Formula; Space group; Theory; Remark; Result
In2Ca3N4; C2/m, monoclinic; r2SCAN; -; net magnetic moment 0.00 μB/formula unit
IrFe3Ti2Si2; Pn-3m, cubic; r2SCAN; -; net moment 0.00 μB/formula unit
Bi4NiHo2; P-4m2, tetragonal; r2SCAN; 4f moments left out; total spin moment per formula unit 0.00 μB
Ba2CrNbO6; Fm-3m; LDA; not the ground state; magnetic moment 3.0 μB/formula unit
SnRu2Ba; R-3m, rhombohedral; HSE06; another spin order may be lower; total spin moment 1.51 μB per formula unit
VInO3; P-1, triclinic; r²SCAN+U; the magnetic order is undecided; magnetic moment 2.0 μB per formula unit
VHgMnO4; Cmcm, orthorhombic; r2SCAN; -; net magnetic moment 0.00 μB per formula unit
Ti3O5; C2; r²SCAN+U; -; total spin moment 0.00 μB/formula unit
UIrSi; Pnma; HSE06; other calculations of this phase find no net moment; magnetic moment per formula unit 2.04 μB
Mo2FeB2; P4/mbm; r2SCAN; -; magnetic moment 0.00 μB/formula unit
CoNi2P; P42/n; r²SCAN+rVV10; the magnetic order is undecided; magnetic moment per formula unit 0.00 μB
Ga13Rb3As10; Pm-3, cubic; r2SCAN; -; magnetic moment per formula unit 0.00 μB